Simulation summary

| crystal | symmetry | functional | result |
|---|---|---|---|
| Li3Pd2 | No. 166 | rev-vdW-DF2 | volume of the conventional unit cell (hexagonal axes) 204.8 Å³; number of formula units Z 3; volume per atom 13.65 Å³ |
| CdZnSeTe | P3m1 | PBEsol | unit cell volume 112.3 Å³; number of atoms in the cell 4; volume per atom 28.08 Å³ |
| SrRh5P2 | No. 71 | PBEsol | unit-cell volume 247.2 Å³; number of formula units Z 2 |
| α-WB | - | LDA | volume of the conventional unit cell (Z = 8) 161.3 Å³ |
| Y2ScGaN4 | R3m | PET-OMAD-S+D3(BJ) (machine-learned potential) | cell volume V (hexagonal axes) 286.8 Å³; number of atoms in the cell 24 |
| ScSbTe3 | No. 36 | r2SCAN+D3(BJ) | unit cell volume 646.8 Å³; number of formula units Z 4 |
| w-BAs | - | r2SCAN+D3(BJ) | cell volume V (4 atoms) 54.10 Å³ |
| HfTi3Ge2 | No. 42 | HSE06 | unit-cell volume (24 atoms) 405.7 Å³ |
| LaCrCo4 | No. 71 | PBE | unit cell volume 355.4 Å³; number of atoms in the cell 24 |
| Ir2ZnAl | No. 225 | PBEsol | unit cell volume 213.4 Å³; number of formula units Z 4; volume per atom 13.34 Å³ |
| CuCdPS4 | Pna21 | r2SCAN | unit cell volume 579.6 Å³; number of atoms in the cell 28; volume per atom 20.70 Å³ |
| Ba2SrO3 | No. 71 | HSE06 | unit cell volume 237.8 Å³; number of formula units Z 2 |
| BaPb2Sn3O9 | P4/mmm | SevenNet-l3i5 (machine-learned potential) | conventional cell volume 214.1 Å³; number of atoms in the cell 15; volume per atom 14.28 Å³ |
| K6Po2O | No. 164 | r2SCAN+rVV10 | unit-cell volume 301.4 Å³; number of atoms in the cell 9; volume per atom 33.49 Å³ |
| NbMoPt4Si6 | No. 6 | PBE | cell volume V 182.8 Å³; number of atoms in the cell 12; volume per atom 15.23 Å³ |
| NbW | No. 141 | PBEsol | unit cell volume (Z = 4) 131.3 Å³; volume per atom 16.41 Å³ |
| Ga6N2P2SbAs | No. 1 | HSE12s | unit cell volume (12 atoms) 219.5 Å³ |
| Ca2La4Bi3N2 | No. 139 | r2SCAN+rVV10 | cell volume (Z = 2) 641.3 Å³ |
| SrMg2Ir4Si4 | No. 121 | r2SCAN | cell volume (Z = 2) 393.4 Å³ |
| Tl2SiO3 | No. 12 | r2SCAN+rVV10 | cell volume V (Z = 4) 421.9 Å³; volume per atom 17.58 Å³ |
| RbEuS2 | R-3m | PBE | cell volume V (hexagonal axes) 352.3 Å³; number of formula units Z 3 |
| BaSr3S4 | No. 65 | PET-OMAD-S+D3(BJ) (machine-learned potential) | unit cell volume 431.0 Å³; number of formula units Z 2 |
| CsLiZrF6 | No. 149 | SCAN0 | unit cell volume 164.0 Å³; number of formula units Z 1 |
| In2TeS5 | No. 1 | SevenNet-l3i5+D3(BJ) (machine-learned potential) | cell volume (8 atoms) 218.3 Å³; volume per atom 27.29 Å³ |
| tetragonal perovskite SrHfO3 | - | r2SCAN+U | conventional cell volume 273.6 Å³; number of formula units Z 4 |
| zincblende AlP | No. 216 | PBE | cell volume V (Z = 4) 166.9 Å³; volume per atom 20.86 Å³ |
| BaZnFeH6 | F-43m | PBE | volume of the conventional unit cell (Z = 4) 382.5 Å³ |
| CsI | No. 194 | HSE06 | unit cell volume (4 atoms) 238.7 Å³ |
| K2LiGaF6 | Fm-3m | rev-vdW-DF2 | cell volume (40 atoms) 514.5 Å³; volume per atom 12.86 Å³ |
| AcGaS3 | No. 12 | r2SCAN+rVV10 | unit cell volume 488.2 Å³; number of atoms in the cell 20 |
| double perovskite Sr2InTaO6 | - | r2SCAN | unit-cell volume 268.4 Å³; number of atoms in the cell 20 |
| Sr2NiGa2 | No. 12 | r2SCAN | unit cell volume 502.0 Å³; number of atoms in the cell 20 |